| Crystal | Symmetry | Method | Result |
|---|---|---|---|
| LaPd3Se4 | Pm-3n, cubic | phonons alone in r2SCAN, at 300 K | electron λ_mfp (300 K, r2SCAN, any SOC correction applied) 6.1 nm; r2SCAN electron-phonon resistivity at 300 K, SOC-corrected where applicable 76.91 μΩ·cm |
| Hf4ZrC4 | I4/m | the Boltzmann equation for a metal (on r2SCAN's electron-phonon coupling, with PBEsol's spin-orbit correction) | electron λ_mfp (300 K, r2SCAN, any SOC correction applied) 10.7 nm; r2SCAN electron-phonon resistivity at 300 K, SOC-corrected where applicable 24.29 μΩ·cm; electrical resistivity of a square nanowire 8 nm wide at 300 K (r2SCAN, with any SOC correction) 42.1 μΩ·cm; τ_Drude (300 K, r2SCAN, SOC-corrected where applicable) 18.2 fs; resistivity anisotropy ρ_max/ρ_min 1.01; phonon-limited resistivity along the most conductive direction at 300 K 24.18 μΩ·cm |
| ScTeSe4 | C2/m, monoclinic | the Boltzmann equation for a metal (on r2SCAN's electron-phonon coupling, with PBEsol's spin-orbit correction) | electron λ_mfp (300 K, r2SCAN, any SOC correction applied) 3.2 nm; r2SCAN electron-phonon resistivity at 300 K, SOC-corrected where applicable 115.93 μΩ·cm; electrical resistivity of a square nanowire 8 nm wide at 300 K (r2SCAN, with any SOC correction) 97.3 μΩ·cm; τ_Drude (300 K, r2SCAN, SOC-corrected where applicable) 7.9 fs; resistivity anisotropy ρ_max/ρ_min 3.14; phonon-limited resistivity along the most conductive direction at 300 K 74.28 μΩ·cm |